First-principles data

cubic TiIrBi (space group F-43m, #216) / r²SCAN / Ti 3d orbital occupancy per atom 2.8 / normalized first moment of the occupied Ti 3d projected density of states about the VBM -1.69 eV / Ir 5d orbital occupancy per atom 8.2 / normalized first moment of the occupied Ir 5d projected density of states about the VBM -2.86 eV / Bi 6s orbital occupancy per atom 1.7 / normalized first moment of the occupied Bi 6s projected density of states about the VBM -11.67 eV
tetragonal Ba4ZnTiTa2O12 (space group I4_1/amd, #141) / r²SCAN / Ta 5d orbital occupancy per atom 2.4 / normalized first moment of the occupied Ta 5d projected density of states about the VBM -3.66 eV / O 2p orbital occupancy per atom 5.1 / normalized first moment of the occupied O 2p projected density of states about the VBM -2.30 eV